First-principles data

Calculations on Zr$_{2}$Pt$_{2}$AlSb (No. 122) (lattice fixed to that of Zr$_{2}$Ni$_{2}$AlSb) with DSH yield a computed minimum direct band gap of 1.438 eV. With HSE, we obtain for the (110) facet of CaZnSn (No. 216) (film thickness 7.0 Å) a computed minimum direct band gap of 0.421 eV. Calculations on In2Hf2O7 (C2/m) (on the lattice of Sc2Hf2O7) with DSH yield a computed minimum direct band gap of 5.810 eV. Calculations on AgSnGaF$_{6}$ (No. 149) with DD-r2SCANH yield a computed minimum direct band gap of 6.367 eV.